Calculated properties

orthorhombic N2 Zn1 Zr1 [#26] was studied in r²SCAN, where its conventional cell volume equals 108.2 Å³, its number of formula units Z equals 2 and its volume per atom equals 13.52 Å³.
(NH4)4P2O7 [C2/c] was studied in r²SCAN+rVV10, where its conventional cell volume equals 993.0 Å³, its number of formula units Z equals 4 and its volume per atom equals 8.560 Å³.
Within r²SCAN, hexagonal ordered EuAg3Al0.5Ga1.5 [#187] is found to have a conventional cell volume of 243.1 Å³ and a number of atoms in the cell of 12.
tetragonal Cd1 Se1 [#136] was studied in GAM, where its conventional cell volume equals 264.3 Å³, its number of atoms in the cell equals 8 and its volume per atom equals 33.04 Å³.
Within r²SCAN, rhombohedral Co3 Zn4 [#166] (remark: doubtful: the cells may differ in a second way, such as a distortion that only some of them made, so their differences needn't come from the stated change) is found to have a conventional cell volume (hexagonal axes, Z = 3) of 261.1 Å³.
hexagonal Hf2 Mo3 Si1 [#194] was studied in r²SCAN, where its conventional cell volume (12 atoms) equals 205.9 Å³.
Within r²SCAN+rVV10, LiAt [Fm-3m] is found to have a conventional cell volume (Z = 4) of 234.7 Å³ and a volume per atom of 29.34 Å³.
orthorhombic Ge2 Nb1 Si2 Ti1 [#22] was studied in LDA, where its conventional cell volume equals 349.6 Å³, its number of formula units Z equals 4 and its volume per atom equals 14.57 Å³.
Within PET-MAD-S 1.6 (machine-learned potential), Tl4AgBr3I2 [C2/m] is found to have a conventional cell volume (20 atoms) of 740.4 Å³.
Within r²SCAN, Na3Zn4F12 [Im-3] is found to have a conventional cell volume (Z = 2) of 463.6 Å³.
Within rev-vdW-DF2, rhombohedral C1 Ge1 Pt2 Ti2 [#160] is found to have a conventional cell volume (hexagonal axes) of 291.9 Å³, a number of formula units Z of 3 and a volume per atom of 16.22 Å³.
monoclinic Cu2 Li1 O3 [#12] was studied in r²SCAN, where its conventional cell volume equals 223.4 Å³ and its number of atoms in the cell equals 24.
Within SevenNet-0 (machine-learned potential), InLiO [P4/mmm] is found to have a conventional cell volume of 41.57 Å³ and a number of atoms in the cell of 3.
orthorhombic BaSi2 was studied in r²SCAN, where its conventional cell volume (24 atoms) equals 706.6 Å³.
tetragonal Al1 Ba1 Mg1 [#139] was studied in AM05, where its conventional cell volume equals 372.9 Å³ and its number of atoms in the cell equals 12.
o'-P2O5 [#62] was studied in r²SCAN, where its conventional cell volume equals 328.4 Å³ and its number of formula units Z equals 4.
rhombohedral Sb2 Te3 [#166] was studied in PBE+D3, where its conventional cell volume (hexagonal axes, 15 atoms) equals 484.1 Å³.
Within r²SCAN, MoB2P4 [P63mc] is found to have a conventional cell volume of 190.3 Å³ and a number of formula units Z of 2.
D023 HfAl3 [#139] was studied in revTPSS, where its conventional cell volume (16 atoms) equals 268.5 Å³.
Within r²SCAN, monoclinic Co2 O7 V2 [#14] is found to have a conventional cell volume of 504.2 Å³, a number of formula units Z of 4 and a volume per atom of 11.46 Å³.
ferruccite (NaBF4) [Cmcm] was studied in r²SCAN, where its conventional cell volume equals 301.4 Å³ and its number of formula units Z equals 4.
Within r²SCAN+U, Fe5O7 [Cm] is found to have a conventional cell volume of 234.7 Å³ and a number of formula units Z of 2.
Within r²SCAN+rVV10, monoclinic Fr1 Hg1 I3 [#12] is found to have a conventional cell volume (20 atoms) of 915.4 Å³ and a volume per atom of 45.77 Å³.
tetragonal O7 Sn2 Sr3 [#139] was studied in MACE-MPA-0+D3(BJ) (machine-learned potential), where its conventional cell volume equals 345.8 Å³ and its number of formula units Z equals 2.